{"formula": "C12H24MnN6O8", "sg": "P-1", "xc": "r²SCAN+rVV10", "Curie Weiss temperature [K]": -1.6}
{"formula": "Sr2InSi2", "sg": "P4/mbm", "xc": "r²SCAN", "quadrupole coupling size (In) [MHz]": 172, "highest NQR line (In) [MHz]": 28.6, "field gradient Vzz (Si) [×10²¹ V/m²]": -4.57, "field gradient's asymmetry (Si)": 0.73}
{"formula": "α-GaN", "case": "pair made of Li on the Ga site and Li on the Ga site", "xc": "HSE06", "remark": "the host may rearrange around Li_Ga–Li_Ga(0)", "binding energy (positive if they attract) (Li_Ga(0) + Li_Ga(0) → Li_Ga–Li_Ga(0)) [eV]": 1.80}
{"formula": "Ba3(BO3)As", "sg": "P6_3/mmc", "xc": "r²SCAN", "band gap's slope at 300 K (by thermal expansion) [meV/K]": 0.14, "band gap's zero point shift (by thermal expansion) [meV]": 10, "band gap's shift at 300 K (by thermal expansion) [meV]": 48}
{"formula": "SmFe2Co2B", "sg": "Cmm2", "xc": "r²SCAN", "formation energy [eV/atom]": -0.2}
{"formula": "zinc-blende CdTe", "sg": "F-43m", "case": "electrons", "xc": "r²SCAN + spin-orbit coupling", "Seebeck coefficient at 600 K (doping 1e+18 per cm³) [μV/K]": -283, "Seebeck coefficient at 600 K (doping 1e+19 per cm³) [μV/K]": -118}
{"formula": "CdSb2I2", "sg": "R-3m", "case": "temperature: 900, bands: hse06, carriers: electrons, doping: 19", "xc": "AMSET without the carriers' screening of phonons (r²SCAN's bands fitted to HSE06's, with spin-orbit coupling)", "mobility of electrons at 900 K by AMSET [cm²/(V s)]": 12, "mobility of electrons at 900 K by AMSET along the second-best axis [cm²/(V s)]": 13, "share of polar phonons in the pure crystal's scattering of electrons at 900 K [%]": 91, "rate at which polar phonons scatter electrons in the pure crystal at 900 K [per ps]": 226.8, "mobility with 10¹⁹ electrons per cm³ at 900 K by AMSET [cm²/(V s)]": 11, "conductivity with 10¹⁹ electrons per cm³ at 900 K by AMSET [S/cm]": 18}
{"formula": "CdZnGe2Bi4", "sg": "I-4", "case": "ε_biax = -4.5% in the (001) plane", "xc": "HSE06", "volume [Å³/atom]": 32}
{"formula": "UNi4Sn", "sg": "F-43m", "case": "neutral Ni-on-Sn antisite, 24-atom cell", "xc": "r²SCAN", "density of states within about 0.4 eV of the Fermi level [states/eV per atom]": 1.065, "spin polarisation near the Fermi level [%]": 29.84, "largest spin moment on one atom [μB]": 1.317}
{"formula": "Co3SnB", "sg": "Pm-3m", "xc": "r²SCAN", "magnetic moment [μB/atom]": 0.6}
{"formula": "Bi6O3GeS5", "sg": "Cmme", "case": "intermediate pair", "xc": "r²SCAN+rVV10", "shortest distance between the two Ge atoms [Å]": 6.464}
{"formula": "TiGeO4", "sg": "I-4m2", "case": "valence-band holes", "xc": "r²SCAN + spin-orbit coupling", "Seebeck coefficient at 300 K (doping 1e+18 per cm³) [μV/K]": 656, "Seebeck coefficient at 300 K (doping 1e+19 per cm³) [μV/K]": 458, "Seebeck coefficient at 300 K (doping 1e+20 per cm³) [μV/K]": 268, "Seebeck coefficient at 300 K (doping 1e+21 per cm³) [μV/K]": 124}